DFT results

PbS(100)/InAs(100) junction by r²SCAN+rVV10 with HSE06 band edges => valence-band edge of PbS above that of InAs -0.254 eV, conduction-band edge of PbS above that of InAs -0.102 eV
MgO(100)/LaYO$_{3}$(100) junction by r²SCAN+rVV10 with HSE06 band edges => valence-band edge of MgO above that of LaYO$_{3}$ 0.30 eV, conduction-band edge of MgO above that of LaYO$_{3}$ 0.63 eV
AlInAs$_{2}$(001) [zincblende (100)]/MgGeP$_{2}$(001) junction by HSE06 (remark: not checked against measurements) => valence-band edge of AlInAs$_{2}$ above that of MgGeP$_{2}$ 0.50 eV, conduction-band edge of AlInAs$_{2}$ above that of MgGeP$_{2}$ -0.17 eV
F-43m ZnTe(110) on F-43m CdS(110) by r²SCAN+rVV10 with HSE06 band edges => valence-band edge of ZnTe above that of CdS 1.29 eV, conduction-band edge of ZnTe above that of CdS 1.21 eV
I-42d CuInS2(110) on F-43m GaAs(110) by r²SCAN+rVV10 => valence-band edge of CuInS$_{2}$ above that of GaAs -0.07 eV
I-42d CuAlTe2(110) on I-42d CdSnP2(110), fit 3 by r²SCAN+rVV10 with dielectric-dependent hybrid r²SCAN band edges (remark: this method missed its lab check) => valence-band edge of CuAlTe$_{2}$ above that of CdSnP$_{2}$ 0.26 eV, conduction-band edge of CuAlTe$_{2}$ above that of CdSnP$_{2}$ 1.21 eV
BeO(10$\bar{1}$0)/AlInN$_{2}$(110) [wurtzite (10-10)] junction by r²SCAN+rVV10 with HSE06 band edges => valence-band edge of BeO above that of AlInN$_{2}$ -2.72 eV, conduction-band edge of BeO above that of AlInN$_{2}$ 4.36 eV
AlInP$_{2}$(100) [zincblende (110)]/Au$_{2}$O$_{3}$(110) junction by r²SCAN+rVV10 with HSE06 band edges => valence-band edge of AlInP$_{2}$ above that of Au$_{2}$O$_{3}$ 0.09 eV
YPtSb(110)/GeSe(100) junction by r²SCAN+rVV10 with HSE06 band edges => valence-band edge of YPtSb above that of GeSe 0.962 eV, conduction-band edge of YPtSb above that of GeSe 0.273 eV
BaPdS$_{2}$(110)/CuGaSe$_{2}$(101) junction by r²SCAN+rVV10 with HSE06 band edges => valence-band edge of BaPdS$_{2}$ above that of CuGaSe$_{2}$ 0.149 eV, conduction-band edge of BaPdS$_{2}$ above that of CuGaSe$_{2}$ -0.0129 eV
KO(110)/Ag$_{2}$O(110) junction by r²SCAN+rVV10 with HSE06 band edges => valence-band edge of KO above that of Ag$_{2}$O 0.0694 eV, conduction-band edge of KO above that of Ag$_{2}$O 3.28 eV
MgSiN$_{2}$(100)/SrTiO$_{3}$(110) junction by r²SCAN+rVV10 with HSE06 band edges => valence-band edge of MgSiN$_{2}$ above that of SrTiO$_{3}$ 1.46 eV, conduction-band edge of MgSiN$_{2}$ above that of SrTiO$_{3}$ 3.71 eV
ScPdSb(100)/BaS(100) junction by r²SCAN+rVV10 with HSE06 band edges => valence-band edge of ScPdSb above that of BaS 3.21 eV, conduction-band edge of ScPdSb above that of BaS 0.55 eV
Bi$_{2}$MgO$_{6}$(100)/SiO$_{2}$(001) (I$\bar{4}$2d) junction by r²SCAN+rVV10 with HSE06 band edges => valence-band edge of Bi$_{2}$MgO$_{6}$ above that of SiO$_{2}$ 0.218 eV, conduction-band edge of Bi$_{2}$MgO$_{6}$ above that of SiO$_{2}$ -6.54 eV
P-4m2 AlInP2(112) [zincblende (110)] on F-43m SiGe(110), fit 2 by HSE06 (remark: not checked against measurements) => valence-band edge of AlInP$_{2}$ above that of SiGe -0.92 eV
RbDyS$_{2}$(10$\bar{1}$1)/SnO$_{2}$(100) junction by r²SCAN+rVV10 with HSE06 band edges (remark: 4f levels left out) => valence-band edge of RbDyS$_{2}$ above that of SnO$_{2}$ 2.38 eV, conduction-band edge of RbDyS$_{2}$ above that of SnO$_{2}$ 2.67 eV